Task: estimate the r2SCAN+U+rVV10 result for Pb2MgMnS2Br4 (P21/c, No. 14).
Answer: unit-cell volume (Z = 2) 522.8 Å³ and volume per atom 26.14 Å³

Q: What does PBE give for InNbS2 (P-6m2, No. 187)?
A: The unit-cell volume is 85.56 Å³ and the number of atoms in the cell is 4.

Q: What does r2SCAN+rVV10 give for BaAg2Ge2 (I4/mmm)?
A: The unit-cell volume (10 atoms) is 225.8 Å³.

Q: What does PET-OMat-S (machine-learned potential) give for ScSi2 (I41/amd)?
A: The unit-cell volume is 208.3 Å³, the number of atoms in the cell is 12 and the volume per atom is 17.36 Å³.

Task: estimate the PET-OMAD-S (machine-learned potential) result for TaV3Pt4 (I4/mmm, No. 139).
Answer: unit-cell volume (Z = 2) 228.7 Å³ and volume per atom 14.30 Å³

Task: estimate the PBE result for AgF4 (Cmc21).
Answer: unit-cell volume 353.2 Å³ and number of formula units Z 4

Q: What does PBEsol give for K3NaAu2As2 (Pm, No. 6)?
A: The unit-cell volume is 218.2 Å³ and the number of formula units Z is 1.

Q: What does PBEsol give for Ca2BiNbO6 (Pmm2)?
A: The unit-cell volume (Z = 1) is 163.3 Å³ and the volume per atom is 16.33 Å³.

Q: What does r2SCAN give for Ba2SrTi3O9 (Cm, No. 8)?
A: The unit-cell volume is 379.4 Å³, the number of formula units Z is 2 and the volume per atom is 12.65 Å³.

Q: What does LDA give for CuSe3Br (Pmna)?
A: The unit-cell volume is 461.0 Å³ and the number of formula units Z is 4.

Q: What does HSE06 give for CuBe2GaTe4 (I-42m, No. 121)?
A: The unit-cell volume is 398.1 Å³ and the number of atoms in the cell is 16.

Task: estimate the r2SCAN+rVV10 result for Au2GeBr6 (C2/c, No. 15).
Answer: unit-cell volume (36 atoms) 1319 Å³